Simulation summary

Mg2Sn3O8 (P6_3mc, #186) / DFT (r2SCAN) (remark: without LO-TO splitting) / highest optical phonon frequency at Γ 675 cm-1
Sb2TeSe2 (R3m, #160) / r²SCAN with spin-orbit coupling / r2SCAN spin splitting at the conduction band minimum 351 meV / r2SCAN VBM valley splitting 0.000 meV
TaNbCSe2 (P3m1), sheet, 2 layers / r²SCAN+D3(BJ) (remark: doubtful: the differences between the cells may be largely numerical noise or rounding) / work function Φ 5.1 eV
BaLu2O4 (Pnma), (101) surface, ending in Lu over BaO / DFT (r2SCAN) / azimuthally averaged tensile surface stress -1.6 N/m